We ran DFT (PBEsol) on a N dopant on an O site (N_O) (site 4 of 8) in HfTiGe2O8 in Cm (1/24 substitution) and found that its theoretical energy gap between occupied and unoccupied states is 1.146 eV. We ran r2SCAN with spin–orbit coupling on conduction electrons in magnesium aluminum selenide Mg2Al2Se5 in P-3m1 and found that its Seebeck coefficient at 300 K and a carrier concentration of 1e+18 cm⁻³ is -309 uV/K, its Seebeck coefficient at 300 K and a carrier concentration of 1e+19 cm⁻³ is -140 uV/K, its Seebeck coefficient at 300 K and a carrier concentration of 1e+20 cm⁻³ is -112 uV/K and its Seebeck coefficient at 300 K and a carrier concentration of 1e+21 cm⁻³ is -50 uV/K. When the Ba-Mg-Ir-Zn compound BaMg2IrZn in P4/mmm is calculated with DFT (r2SCAN), the mean imaginary dielectric constant ε₂ due to interband transitions at wavelengths of 800 to 2500 nm is 4.6. When SnGe3S4 in Pmmm (at a pressure of 1.5 GPa) is calculated with DFT (r2SCAN), the average volume per atom is 20.4 Å^3/atom. When the cobalt manganese boride CoMn3B2 in Fmm2 is calculated with DFT (PBEsol), the polycrystalline longitudinal sound velocity is 7.968 km/s, the polycrystalline shear wave velocity is 4.265 km/s and the Debye temperature (elastic) is 694.5 K. When the platinum oxide Pt2O3 in Cmmm is calculated with DFT (r2SCAN), the real part of the dielectric function at 633 nm is 7.7 and the imaginary part of the relative permittivity at 633 nm is 15. When the Y-Pd-Sn compound YPd2Sn2 in P4/nmm is calculated with PET-OMat-S (machine-learned potential), the Hill shear modulus is 16.27 GPa, the Hill-averaged Young's modulus is 46.12 GPa, the C11 is 98.55 GPa, the C12 is 84.71 GPa, the C13 is 88.93 GPa and the C33 is 131.3 GPa. We ran r2SCAN+rVV10 on Sb (0001) deposited on ZrO2 (001) (baddeleyite structure) (remark: this method failed a lab check: a work of adhesion's change between two substrates) and found that its work of separation (WoS) is 0.45 J/m2 and its work of adhesion (capped at twice the metal surface energy) is 0.45 J/m2.